Calculations on a neutral missing Ni atom (VNi) in L21 SnHfNi2 (Ni-rich) with r2SCAN yield a defect formation enthalpy ΔHf of 0.30 eV.
With r2SCAN+rVV10, we obtain for C6H12MgO14P2 [P-1] an elastic modulus c11 of 48.9 GPa, an elastic modulus c12 of 19.5 GPa, an elastic modulus c13 of 23.3 GPa, an elastic modulus c22 of 81.6 GPa, an elastic modulus c23 of 17.0 GPa and an elastic modulus c33 of 39.3 GPa.
With r2SCAN+rVV10, we obtain for Au2RbAs [Cmcm] an E_hull of 36 meV atom⁻¹, a cohesive energy per atom of 3.22 eV/atom, a mass density of 7.80 g/cc and an E_form (SOC) of -0.317 eV/atom.
Calculations on Cu3Ni [Pmmm] with LDA yield a N(E) within ~0.2 eV of EF of 0.494 states/eV per atom and a Fermi-surface average of vF of 4.990 10⁵ m/s.
With r2SCAN, we obtain for Nb12Bi3Sb [Pmmm] an orbital-resolved DOS at EF for Nb 4d (eV⁻¹ per Nb atom) of 0.39, an orbital-resolved DOS at EF for Bi 6s (eV⁻¹ per Bi atom) of 0.004, an orbital-resolved DOS at EF for Bi 6p (eV⁻¹ per Bi atom) of 0.020, an orbital-resolved DOS at EF for Sb 5s (eV⁻¹ per Sb atom) of 0.004 and an orbital-resolved DOS at EF for Sb 5p (eV⁻¹ per Sb atom) of 0.022.
Calculations on RbTlTeCl6 [P-31c] with r2SCAN+rVV10 yield an E_hull of 73 meV atom⁻¹, a cohesive energy per atom of 2.73 eV/atom, a mass density of 3.52 g/cc and an E_form (SOC) of -1.195 eV/atom.
Calculations on Pt(111)/ThO2(110) with r2SCAN+rVV10 yield an interfacial separation of 2.30 angstrom.
Calculations on the (11-2) surface of Ti5O [C2/c] with r2SCAN yield a surface energy σ of 2.24 J m⁻².
Calculations on AcSiS3 [P21/c] with r2SCAN+rVV10 yield a calculated band gap Eg of 3.08 eV.
With r2SCAN, we obtain for AuPd2Ca3 [P4/mmm] a ρλ along the worst axis of 21.6 ×10⁻¹⁶ Ω m².
Calculations on Lu2BaO4 [Pnma] with r2SCAN yield a heat capacity per unit mass at 300 K of 0.273 J/g·K.
With HSEsol, we obtain for SrNb2Se6 [C2/m] a calculated band gap Eg of 1.10 eV.
With r2SCAN+rVV10 shifted to the HSE06 gap, we obtain for GaTlOS [Pca21] an a-axis refractive index at 589 nm of 2.74, a b-axis refractive index at 589 nm of 2.72 and a n (E ∥ c, λ = 589 nm) of 2.87.
With r2SCAN, we obtain for PdNi2Se2 [I4/mmm] a mass density of 8.10 g/cc.
Calculations on Ca3Ga3TaSi2O14 [P321] with r2SCAN yield a root-mean-square displacement of Ca along one axis at 0 K of 0.056 angstrom, a root-mean-square displacement of Ga along one axis at 0 K of 0.038 angstrom, a root-mean-square displacement of Ta along one axis at 0 K of 0.029 angstrom, a root-mean-square displacement of Si along one axis at 0 K of 0.043 angstrom and a root-mean-square displacement of O along one axis at 0 K of 0.059 angstrom.
Calculations on Pb substituting for Nb in A15 Nb3Pt [Pm-3n] (8.33% Pb) with OFR2 yield a N(E) within ~0.4 eV of EF of 0.878 states/eV per atom.
With r2SCAN+U, we obtain for AuNiAgF6 [P-31c] a shear modulus of 13.8 GPa, a Young modulus of 38.1 GPa, a Poisson's ratio σ of 0.38, a mass density of 6.19 g/cc, a bulk modulus under hydrostatic loading of 45.5 GPa and a universal anisotropy index (5G_V/GR + KV/KR − 6) of 1.4.
Calculations on YbSiO4H2 [P21/c] with r2SCAN+rVV10 yield a 3p-projected electron count per Si site in the occupied bands of 0.7, a band center ε_3p − E_VBM of occupied Si states of -8.74 eV, a 2p-projected electron count per O site in the occupied bands of 4.4 and a band center ε_2p − E_VBM of occupied O states of -7.45 eV.
Calculations on PuMnCeO6 [P42nm] with r2SCAN+U yield a shortest Mn–O distance of 1.97 angstrom, a shortest Pu–O distance of 2.05 angstrom and a shortest Ce–O distance of 2.18 angstrom.
With r2SCAN, we obtain for RuNp3Li3S8 [R-3m] a Np local moment of 3.36 μB and a Ru local moment of -0.60 μB.
With HSE06, we obtain for Mg2SbAs3 [Cmc21] (at 1 GPa) a calculated band gap Eg of 1.18 eV.
Calculations on Zn3La7 [C2/m] with r2SCAN yield an ε2^inter(3 eV) of 7.6 and an ε2^inter(5 eV) of 5.4.
With r2SCAN+U, we obtain for Ni5Ba6O15(01-12) surface [R32] (top layer O (out of BaO), then O, Ni, O, 2 Ba (out of Ba2O) and 2 O, from the bulk band edges) a surface electron affinity χ of 3.57 eV.
Calculations on Pu2C3-type thorium sesquicarbide with r2SCAN yield an enthalpy of formation of -0.38 eV/atom.
Calculations on H_i diffusion in disilicon dinitride oxide (orthorhombic, -1 charge state) with RPA+ on r2SCAN's orbitals (remark: this method missed its lab check) yield an Em along [0 1 0] of 0.94 eV.
With r2SCAN+rVV10, we obtain for Ag2SiTe2Se [Cmc21] an atomic volume of 27.9 Å³/atom.
Calculations on Au9CuMg2 [P4/mmm] with r2SCAN yield a shear modulus of 24.8 GPa, a Young modulus of 70.1 GPa, a Poisson's ratio σ of 0.41, a mass density of 15.4 g/cc, a bulk modulus under hydrostatic loading of 135 GPa and a universal anisotropy index (5G_V/GR + KV/KR − 6) of 0.54.
Calculations on lithium copper pyrophosphate [C2/c] (at 300 K) with r2SCAN yield a frequency at which the normalised accumulated lattice thermal conductivity reaches 50% of 50 cm⁻¹.
With r2SCAN, we obtain for ZnZr3(100) surface [Pm-3n] (top layer a half layer of Zr, then Zr2Zn) a surface energy σ of 1.81 J m⁻².
With r2SCAN, we obtain for tellurium trioxide [P6322] a mean atoms-in-molecules (AIM) charge on Te of 3.52 e and a mean atoms-in-molecules (AIM) charge on O of -1.17 e.
With r2SCAN, we obtain for TcAlLaO5(100) surface [C2/c] a surface energy σ of 1.07 J m⁻².
Calculations on MgGaF5 [C2221] with r2SCAN yield a n (E ∥ a) of 1.448, a refractive index nb (E ∥ b) of 1.468 and a n (E ∥ c) of 1.460.